{"formula": "BiSc₆As₂S₃", "sg": "No. 12", "xc": "r²SCAN", "energy above hull [meV/atom]": 61, "cohesive energy [eV/atom]": 5.11, "states at Fermi level [per eV per atom]": 0.39, "unenhanced Sommerfeld coefficient [mJ/(mol K²)]": 11.0, "density [g/cm³]": 4.98, "formation energy with spin-orbit coupling [eV/atom]": -1.685}
{"formula": "MnI₂", "sg": "No. 164", "xc": "r2SCAN+U+rVV10", "vibrational entropy (50 K) [J/(mol K)]": 27.3, "vibrational entropy (100 K) [J/(mol K)]": 64.5, "vibrational entropy (200 K) [J/(mol K)]": 111.6, "vibrational entropy (298 K) [J/(mol K)]": 140.4, "vibrational entropy (600 K) [J/(mol K)]": 192.0, "vibrational entropy (1000 K) [J/(mol K)]": 230.1}
{"formula": "ZrTaPd14", "sg": "P4/mmm", "xc": "r²SCAN", "energy above hull [meV/atom]": 41, "cohesive energy [eV/atom]": 4.82, "states at Fermi level [per eV per atom]": 0.80, "unenhanced Sommerfeld coefficient [mJ/(mol K²)]": 30.4, "density [g/cm³]": 11.95, "formation energy with spin-orbit coupling [eV/atom]": -0.379}
{"formula": "VSi₂", "sg": "No. 139", "xc": "r²SCAN", "energy above hull [meV/atom]": 74, "cohesive energy [eV/atom]": 5.06, "states at Fermi level [per eV per atom]": 0.38, "unenhanced Sommerfeld coefficient [mJ/(mol K²)]": 2.67, "density [g/cm³]": 4.72, "measured": "VSi2 (P6222): Sommerfeld coefficient 6.06 mJ/(mol K²) (low-temperature specific heat); VSi2 (hexagonal, P6222): density 4.5 g/cm³"}
{"formula": "brownmillerite (AlFeCa₂O₅)", "xc": "r2SCAN+U", "vibrational entropy (50 K) [J/(mol K)]": 7.2, "vibrational entropy (100 K) [J/(mol K)]": 36.0, "vibrational entropy (200 K) [J/(mol K)]": 107.1, "vibrational entropy (298 K) [J/(mol K)]": 168.3, "vibrational entropy (600 K) [J/(mol K)]": 303.3, "vibrational entropy (1000 K) [J/(mol K)]": 412.2, "measured": "standard entropy 326 J/(mol K) for Ca4Al2Fe2O10 (298 K)"}
{"formula": "Ba₂Rb₂SbP", "sg": "No. 35", "case": "element: Ba", "xc": "r2SCAN+rVV10, harmonic, at constant volume", "harmonic heat capacity at 298 K by r2SCAN [J/(mol K)]": 147.0}
{"formula": "Sc2AgSn", "sg": "Fm-3m", "xc": "PET-OMAD-S (machine-learned potential)", "lowest optical phonon at the zone centre (negative if imaginary) [cm⁻¹]": 89.36, "mean linear thermal expansion coefficient at 300 K [10⁻⁶/K]": 15.13, "mean Grüneisen parameter at 300 K": 1.892, "heat capacity at constant pressure at 300 K [J/(mol K)]": 97.92, "entropy at 298.15 K [J/(mol K)]": 159.40}
{"formula": "ordered Ba₀.₅Ca₀.₅Te₂", "sg": "No. 125", "xc": "r2SCAN+rVV10", "vibrational entropy (50 K) [J/(mol K)]": 27.0, "vibrational entropy (100 K) [J/(mol K)]": 63.6, "vibrational entropy (200 K) [J/(mol K)]": 110.4, "vibrational entropy (298 K) [J/(mol K)]": 139.2, "vibrational entropy (600 K) [J/(mol K)]": 191.1, "vibrational entropy (1000 K) [J/(mol K)]": 229.2}
{"formula": "GaIrRuCa₂Si", "sg": "No. 25", "xc": "PBEsol+DMFT", "electronic heat capacity coefficient γ [mJ/(mol K²)]": 3.792}
{"formula": "PdK₂Cl₄", "sg": "No. 123", "xc": "r2SCAN+rVV10", "vibrational entropy (50 K) [J/(mol K)]": 37.8, "vibrational entropy (100 K) [J/(mol K)]": 100.8, "vibrational entropy (200 K) [J/(mol K)]": 197.4, "vibrational entropy (298 K) [J/(mol K)]": 261.1, "vibrational entropy (600 K) [J/(mol K)]": 379.4, "vibrational entropy (1000 K) [J/(mol K)]": 467.6}
{"formula": "TiZr₄ScSi₄", "sg": "No. 83", "xc": "PBEsol+DMFT", "electronic heat capacity coefficient γ [mJ/(mol K²)]": 30.15}
{"formula": "Al₄Ni", "sg": "No. 139", "xc": "PBEsol+DMFT", "electronic heat capacity coefficient γ [mJ/(mol K²)]": 3.970}
{"formula": "InRh₅Sc₆", "sg": "No. 71", "xc": "r²SCAN", "energy above hull [meV/atom]": 71, "cohesive energy [eV/atom]": 5.40, "states at Fermi level [per eV per atom]": 0.47, "unenhanced Sommerfeld coefficient [mJ/(mol K²)]": 13.3, "density [g/cm³]": 7.12}
{"formula": "PaAc₂CeN₄", "sg": "No. 10", "xc": "r²SCAN", "energy above hull [meV/atom]": 5, "cohesive energy [eV/atom]": 6.13, "states at Fermi level [per eV per atom]": 0.42, "unenhanced Sommerfeld coefficient [mJ/(mol K²)]": 7.92, "density [g/cm³]": 10.21, "formation energy with spin-orbit coupling [eV/atom]": -1.573}
{"formula": "Au₉Pt₄Sc₁₁", "sg": "No. 65", "xc": "r²SCAN", "energy above hull [meV/atom]": 33, "cohesive energy [eV/atom]": 5.06, "states at Fermi level [per eV per atom]": 0.62, "unenhanced Sommerfeld coefficient [mJ/(mol K²)]": 35.3, "density [g/cm³]": 11.18, "formation energy with spin-orbit coupling [eV/atom]": -0.998}
{"formula": "Li4NiGa2", "sg": "R-3m", "xc": "r2SCAN, quasi-harmonic to first order, at constant pressure, with the electrons' part, if any", "heat capacity at constant pressure at 300 K by r2SCAN [J/(mol K)]": 159.6}
{"formula": "AgCoMg₂", "sg": "No. 123", "xc": "PBEsol+DMFT", "electronic heat capacity coefficient γ [mJ/(mol K²)]": 8.484}
{"formula": "Zn₉Cu₄Sc₁₁", "sg": "No. 65", "xc": "r²SCAN", "energy above hull [meV/atom]": 19, "cohesive energy [eV/atom]": 3.39, "states at Fermi level [per eV per atom]": 0.61, "unenhanced Sommerfeld coefficient [mJ/(mol K²)]": 34.8, "density [g/cm³]": 5.22}
{"formula": "ZrIn₃F₇", "sg": "No. 1", "xc": "r2SCAN+rVV10", "isochoric heat capacity (50 K) [J/(mol K)]": 104, "isochoric heat capacity (100 K) [J/(mol K)]": 170, "isochoric heat capacity (200 K) [J/(mol K)]": 227, "isochoric heat capacity (298 K) [J/(mol K)]": 249, "isochoric heat capacity (600 K) [J/(mol K)]": 267, "isochoric heat capacity (1000 K) [J/(mol K)]": 272}
{"formula": "ZnPtHf", "sg": "No. 189", "xc": "r²SCAN", "energy above hull [meV/atom]": 31, "cohesive energy [eV/atom]": 5.38, "states at Fermi level [per eV per atom]": 0.50, "unenhanced Sommerfeld coefficient [mJ/(mol K²)]": 3.51, "density [g/cm³]": 14.26, "formation energy with spin-orbit coupling [eV/atom]": -0.875}
{"formula": "GaYBr", "sg": "No. 164", "xc": "r2SCAN+rVV10", "energy above hull [meV/atom]": 0.0, "cohesive energy [eV/atom]": 4.38, "states at Fermi level [per eV per atom]": 0.18, "unenhanced Sommerfeld coefficient [mJ/(mol K²)]": 1.29, "density [g/cm³]": 5.14}
{"formula": "Ni₁₆Mg₆As₇", "sg": "No. 225", "xc": "a learned potential, quasi-harmonic to first order, at constant pressure, on a structure that the potential relaxed and DFT didn't", "heat capacity at constant pressure at 300 K by a learned potential [J/(mol K)]": 693}
{"formula": "Ir₂HfYb", "sg": "No. 123", "xc": "r²SCAN", "energy above hull [meV/atom]": 0.0, "cohesive energy [eV/atom]": 6.57, "states at Fermi level [per eV per atom]": 1.09, "unenhanced Sommerfeld coefficient [mJ/(mol K²)]": 10.24, "density [g/cm³]": 16.68, "formation energy with spin-orbit coupling [eV/atom]": -0.929}
{"formula": "Ti₂Sr₂O₅", "sg": "No. 47", "xc": "PBEsol+DMFT", "electronic heat capacity coefficient γ [mJ/(mol K²)]": 13.428}